Calculated properties

Calculations on Ag(111) on a Li2SiO3(100) substrate with r2SCAN+rVV10 yield an interfacial distance of 2.58 Å.
Calculations on Mg2IrPt in P4/mmm with r²SCAN yield a R at λ = 450 nm of 60 %, a R at λ = 550 nm of 67 %, a R at λ = 633 nm of 65 % and a R at λ = 650 nm of 65 %.
With r²SCAN, we obtain for Sc11Ru4 in Fm-3m an elastic stiffness constant C11 of 138 GPa, an elastic stiffness constant C12 of 77.1 GPa and an elastic stiffness constant C44 of 19.9 GPa.
With BEEF-vdW, we obtain for Ga4In2PSb5 in P3m1 (+2.4% biaxial strain in the (11-20) plane) a lowest Γ-point phonon frequency excluding acoustic modes (imaginary reported as negative) of 26.05 cm-1.